| Formula | Symmetry | Case | Theory | Change of volume by one atom of Cu [Å³] |
|---|---|---|---|---|
| Ti8C2N5 | P41212 | dilute Cu solute | r2SCAN | 8.5 |